trigonal HfNbInC (#164) was studied in MACE-MPA-0 (machine-learned potential), where its unit cell volume (Z = 2) equals 136.1 Å³ and its volume per atom equals 17.01 Å³.
alpha-quartz silica was studied in non-SCC DFTB (tight binding), where its cell volume V equals 110.7 Å³ and its number of formula units Z equals 3.
tetragonal FePdMn₂N (#123) was studied in MS-PBEl (remark: doubtful), where its cell volume V (Z = 1) equals 61.25 Å³ and its volume per atom equals 12.25 Å³.
Within rev-vdW-DF2, tetragonal iron monoboride (#141) is found to have a conventional cell volume (Z = 8) of 126.9 Å³.
orthorhombic Cs₄NaBiNbO₃ (#36) was studied in r2SCAN+rVV10, where its unit-cell volume equals 1507 Å³ and its number of atoms in the cell equals 40.
Within DFT (PBEsol), AgAuS (Fddd) is found to have a unit cell volume of 967.1 Å³ and a number of formula units Z of 16.
orthorhombic BaO₄IBr (#41) was studied in r2SCAN+D3(BJ)-ATM, where its cell volume V (Z = 4) equals 557.4 Å³.
cubic Rb₃Au₄ (#230) was studied in DFT (r2SCAN), where its cell volume (56 atoms) equals 1843 Å³.
Within MACE-MPA-0 (machine-learned potential), monoclinic CdZn₃Se₄ (#6) is found to have a cell volume of 202.3 Å³, a number of formula units Z of 1 and a volume per atom of 25.29 Å³.
Within hybrid DFT (HSE06), orthorhombic SrZn₂Al₂ (#69) is found to have a unit-cell volume (20 atoms) of 417.1 Å³ and a volume per atom of 20.86 Å³.
Within DFT (r2SCAN), Hf2PdIn (P4/mmm) is found to have a unit-cell volume (4 atoms) of 78.29 Å³.
Within DFT (r2SCAN), rhombohedral ScNaSSe (#160) is found to have a cell volume (hexagonal axes) of 287.7 Å³ and a number of formula units Z of 3.